According to PET-MAD, harmonic, at constant volume, on a structure that the potential relaxed and DFT didn't, Ag5PO4 (P-1) has a constant-volume heat capacity C_V at 298 K (MLIP, harmonic approximation) of 203 J/(mol K). At the PET-OMat, harmonic, at constant volume, on a structure that the potential relaxed and DFT didn't level, orthorhombic La2CoTiS5 (Cmc2_1) shows a constant-volume heat capacity C_V at 298 K (MLIP, harmonic approximation) of 206.1 J/(mol K). At the a learned potential, harmonic, at constant volume, without any electrons' part, on a structure that the potential relaxed and DFT didn't level, tetragonal Cu2BeGeSe4 (I-42m) shows a constant-volume heat capacity C_V at 298 K (MLIP, harmonic approximation) of 180.8 J/(mol K). According to a learned potential, harmonic, at constant volume, without any electrons' part, on a structure that the potential relaxed and DFT didn't, monoclinic DySnO3Cl (C2/m) has a constant-volume heat capacity C_V at 298 K (MLIP, harmonic approximation) of 120.0 J/(mol K). At the PET-MAD, harmonic, at constant volume, on a structure that the potential relaxed and DFT didn't level, monoclinic Lu2SnO4 (C2/c) shows a constant-volume heat capacity C_V at 298 K (MLIP, harmonic approximation) of 144.2 J/(mol K). According to a learned potential, harmonic, at constant volume, on a structure that the potential relaxed and DFT didn't, hexagonal SrP (P-62m) has a constant-volume heat capacity C_V at 298 K (MLIP, harmonic approximation) of 46.4 J/(mol K). At the a learned potential, harmonic, at constant volume, without any electrons' part, on a structure that the potential relaxed and DFT didn't level, Y2Ge2O7 (P43212) shows a constant-volume heat capacity C_V at 298 K (MLIP, harmonic approximation) of 201 J/(mol K). According to PET-MAD, harmonic, at constant volume, on a structure that the potential relaxed and DFT didn't, monoclinic Ba3Y2P4 (P2_1/m) has a constant-volume heat capacity C_V at 298 K (MLIP, harmonic approximation) of 213.3 J/(mol K). At the a learned potential, harmonic, at constant volume, on a structure that the potential relaxed and DFT didn't level, tetragonal manganese molybdate (MnMoO4) (I4_1/a) shows a constant-volume heat capacity C_V at 298 K (MLIP, harmonic approximation) of 113.4 J/(mol K). When MnMoO4 (C2/m) is measured, the heat capacity is 124.1 J/(mol K) (298 K). At the a learned potential, harmonic, at constant volume, without any electrons' part, on a structure that the potential relaxed and DFT didn't level, Sc2IrIn8 (P4/mmm) shows a constant-volume heat capacity C_V at 298 K (MLIP, harmonic approximation) of 266 J/(mol K). At the PET-MAD, harmonic, at constant volume, on a structure that the potential relaxed and DFT didn't level, InTa3N6 (Ia-3) shows a constant-volume heat capacity C_V at 298 K (MLIP, harmonic approximation) of 186 J/(mol K). According to PET-OMat, harmonic, at constant volume, on a structure that the potential relaxed and DFT didn't, rhombohedral Y2Ge (R-3) has a constant-volume heat capacity C_V at 298 K (MLIP, harmonic approximation) of 72.3 J/(mol K).